Calculated properties

Crystal & Space group & Functional & Result \\
\hline
LiCd2AlS4 & I-42m, No. 121 & AM05 & cell volume V 358.8 Å³; number of atoms in the cell 16; volume per atom 22.42 Å³ \\
V4AuGeN2 & P-6m2, No. 187 & r²SCAN & cell volume V 97.04 Å³; number of atoms in the cell 8 \\
Rh2SiSb & Pmc21, No. 26 & r²SCAN & cell volume V 132.2 Å³; number of atoms in the cell 8 \\
Al7Mn3 & P3m1, No. 156 & GGA-PBEsol & cell volume V (Z = 1) 139.3 Å³; volume per atom 13.93 Å³ \\
SrCuAlN & P4/nmm, No. 129 & r²SCAN & cell volume V 137.6 Å³; number of atoms in the cell 8 \\
HfO2 & C2/m, No. 12 & GGA-PBEsol & cell volume V (Z = 10) 513.3 Å³ \\
TiNi3 & P63/mmc, No. 194 & r²SCAN & cell volume V (8 atoms) 91.12 Å³ \\
Ti3O & R-3c, No. 167 & MS0 & cell volume V (hexagonal axes) 328.3 Å³; number of formula units Z 6 \\
Ba3Al2Bi4 & C2/m, No. 12 & SevenNet-l3i5 (machine-learned potential) & cell volume V (18 atoms) 679.6 Å³ \\
SnGeTe2 & Pmc21, No. 26 & rVV10 & cell volume V 255.6 Å³; number of formula units Z 2; volume per atom 31.95 Å³ \\
Li3AcAs2 & P-3m1, No. 164 & GGA-PBEsol & cell volume V 119.4 Å³; number of atoms in the cell 6 \\
Fe12(BO3)(CO3)11 & P1, No. 1 & r²SCAN+U & cell volume V (60 atoms) 585.0 Å³ \\